Computed values

crystal	symmetry	method	result
Y<sub>3</sub>MgCu<sub>4</sub>	R-3m, No. 166	DFT (r2SCAN)	interband ε<sub>2</sub> at 0.5 eV 85; interband ε<sub>2</sub> at 0.75 eV 65; interband ε<sub>2</sub> at 1 eV 34; interband ε<sub>2</sub> at 1.25 eV 16; interband ε<sub>2</sub> at 1.5 eV 8.5; interband ε<sub>2</sub> at 2 eV 9.8
InGeF<sub>3</sub>	Cm, No. 8	r2SCAN+rVV10	computed minimum direct band gap 2.53 eV